Computed values

compound  space group  case  functional  remark  result  experiment
BaY2PtO5  P4/mbm  -  r²SCAN  -  phonon contribution to the entropy (T = 50 K) 18.0 J/(mol K); phonon contribution to the entropy (T = 100 K) 65.7 J/(mol K); phonon contribution to the entropy (T = 200 K) 155.7 J/(mol K); phonon contribution to the entropy (T = 298 K) 225.0 J/(mol K); phonon contribution to the entropy (T = 600 K) 366.3 J/(mol K); phonon contribution to the entropy (T = 1000 K) 477.0 J/(mol K)  -
HfTaCrMn2SiH3  Cm  double counting: fixed, bands: r2scan, kelvin: 600  r2SCAN+DMFT at 600 K with a fixed double counting  -  proportion of states on the magnetic ions at the poorer edge of the DMFT band gap, defined as 0 if the gap is absent or set by a broad band 0.00 %; electronic heat capacity coefficient by DMFT 54.9 mJ/(mol K²)  -
Ca4Mg3Au  P4/mmm  -  r²SCAN  -  energy above hull (E_hull) 67 meV per atom; energy of cohesion 2.37 eV per atom; DOS at the Fermi level 0.76 per eV per atom; bare linear specific-heat coefficient γb 14.40 mJ/(mol K²); mass per unit volume 3.07 g/cm3; formation enthalpy with spin-orbit coupling -0.262 eV per atom  -
Rb3InS3  C2/m  -  r2SCAN+rVV10  -  CV at 50 K 84.7 J/(mol K); CV at 100 K 128.8 J/(mol K); CV at 200 K 158.2 J/(mol K); CV at 298 K 166.6 J/(mol K); CV at 600 K 172.2 J/(mol K); CV at 1000 K 173.6 J/(mol K)  -
Lu2UO6  Immm  -  r2SCAN, harmonic  -  upper-to-lower edge frequency ratio of the lowest phonon band gap (r2SCAN, 1 if no gap) 1; E_ZPE (r2SCAN) 61.0 meV per atom; vib. entropy (298 K, r2SCAN) 190.8 J/(mol K)  -
K2PtCl4 (potassium tetrachloroplatinate)  P4/mmm  -  PET-OMAD-S (machine-learned potential)  -  lowest zone-center optical phonon frequency (negative if imaginary) 82.12 cm⁻¹; average linear thermal expansion coefficient at 300 K 43.44 ×10⁻⁶ K⁻¹; linear thermal expansion coefficient perpendicular to the c axis at 300 K 26.80 ×10⁻⁶ K⁻¹; linear thermal expansion coefficient parallel to the c axis at 300 K 76.72 ×10⁻⁶ K⁻¹; Grüneisen γ(300 K) 1.290; CP(T = 300 K) 173.60 J/(mol K)  heat capacity 180.2 J/(mol K) (298 K)
Cr5MnCo6  Cmmm  -  r²SCAN  -  energy above hull (E_hull) 168 meV per atom; energy of cohesion 3.95 eV per atom; DOS at the Fermi level 0.59 per eV per atom; bare linear specific-heat coefficient γb 16.7 mJ/(mol K²); mass per unit volume 8.11 g/cm3  -
Zr2Ir2Ge  C2/c  -  r²SCAN  -  energy above hull (E_hull) 80 meV per atom; energy of cohesion 6.79 eV per atom; DOS at the Fermi level 0.44 per eV per atom; bare linear specific-heat coefficient γb 5.15 mJ/(mol K²); mass per unit volume 12.07 g/cm3; formation enthalpy with spin-orbit coupling -0.884 eV per atom  -
SrCu6P2  P4/mmm  -  r²SCAN  -  phonon contribution to the entropy (T = 50 K) 37.8 J/(mol K); phonon contribution to the entropy (T = 100 K) 111.6 J/(mol K); phonon contribution to the entropy (T = 200 K) 230.4 J/(mol K); phonon contribution to the entropy (T = 298 K) 311.4 J/(mol K); phonon contribution to the entropy (T = 600 K) 462.6 J/(mol K); phonon contribution to the entropy (T = 1000 K) 576.0 J/(mol K)  -
Sr2Mg6Ag3  P-62m  -  r²SCAN  -  energy above hull (E_hull) 93 meV per atom; energy of cohesion 2.15 eV per atom; DOS at the Fermi level 0.55 per eV per atom; bare linear specific-heat coefficient γb 14.2 mJ/(mol K²); mass per unit volume 3.72 g/cm3  -
Ti2Ag5Au  Cmmm  -  PBEsol+DMFT  -  electronic specific heat coefficient Cel/T 39.064 mJ/(mol K²)  -
Rb2Pu2F7  Cmmm  -  r2SCAN+U  -  energy above hull (E_hull) 63 meV per atom; DOS at the Fermi level 0.59 per eV per atom; bare linear specific-heat coefficient γb 15.4 mJ/(mol K²); mass per unit volume 5.99 g/cm3; DOS at the Fermi level (SOC included) 0.65 per eV per atom  -
eta-Mo3Fe3N  -  -  r²SCAN  -  energy above hull (E_hull) 26 meV per atom; energy of cohesion 5.23 eV per atom; DOS at the Fermi level 0.78 per eV per atom; bare linear specific-heat coefficient γb 12.81 mJ/(mol K²); mass per unit volume 8.99 g/cm3  -
EuPt2(SO4)4  C2/m  -  r²SCAN  -  energy above hull (E_hull) 0.0 meV per atom; energy of cohesion 4.50 eV per atom; DOS at the Fermi level 0.36 per eV per atom; bare linear specific-heat coefficient γb 19.6 mJ/(mol K²); mass per unit volume 4.64 g/cm3; formation enthalpy with spin-orbit coupling -1.427 eV per atom  -
MgNi2As2  C2/m  -  r²SCAN  -  energy above hull (E_hull) 121 meV per atom; energy of cohesion 3.69 eV per atom; DOS at the Fermi level 0.42 per eV per atom; bare linear specific-heat coefficient γb 5.00 mJ/(mol K²); mass per unit volume 6.30 g/cm3  -
Ba8Ge2P  C2/m  -  r²SCAN  -  energy above hull (E_hull) 77 meV per atom; energy of cohesion 3.05 eV per atom; DOS at the Fermi level 0.34 per eV per atom; bare linear specific-heat coefficient γb 8.8 mJ/(mol K²); mass per unit volume 4.57 g/cm3  -
Fe73B17Cr10 metallic glass  -  -  r²SCAN  a learned potential made the glass  S_vib at T = 300 K 3.09 k_B per atom; E_ZPE 46.4 meV per atom  -
SrMgSn2  Pnma  -  r²SCAN  -  energy above hull (E_hull) 69 meV per atom; energy of cohesion 2.98 eV per atom; DOS at the Fermi level 0.19 per eV per atom; bare linear specific-heat coefficient γb 1.84 mJ/(mol K²); mass per unit volume 4.85 g/cm3; formation enthalpy with spin-orbit coupling -0.475 eV per atom  -
Pd6CuAg2Zn3  P-1  -  PBEsol+DMFT  -  electronic specific heat coefficient Cel/T 9.18 mJ/(mol K²)  -
(0001)-oriented ScPd2In2 surface  P-3m1  5.5 Å film  PBEsol+DMFT  -  electronic specific heat coefficient Cel/T 5.690 mJ/(mol K²)  -
(110)-oriented Ta3Mo2Fe surface  P4/mmm  4.5 Å film  PBEsol+DMFT  -  electronic specific heat coefficient Cel/T 23.784 mJ/(mol K²)  -
Hf6Al6N  Fd-3m  -  r²SCAN  -  energy above hull (E_hull) 10 meV per atom; energy of cohesion 5.67 eV per atom; DOS at the Fermi level 0.46 per eV per atom; bare linear specific-heat coefficient γb 14.0 mJ/(mol K²); mass per unit volume 9.30 g/cm3; formation enthalpy with spin-orbit coupling -0.707 eV per atom  -
ZnGeO2  Pca2_1  -  PET-MAD, harmonic, on a structure that the potential relaxed and DFT didn't  -  upper-to-lower edge frequency ratio of the lowest phonon band gap (machine-learning potential, 1 if no gap) 1.1; zero-point energy from a machine-learned potential 60.0 meV per atom; harmonic lattice entropy at 298 K from ML force field phonons 90.4 J/(mol K)  -
LiPd2Ga  I4/mmm  -  r2SCAN, harmonic  -  upper-to-lower edge frequency ratio of the lowest phonon band gap (r2SCAN, 1 if no gap) 1.87; E_ZPE (r2SCAN) 37.5 meV per atom; vib. entropy (298 K, r2SCAN) 124.4 J/(mol K)  -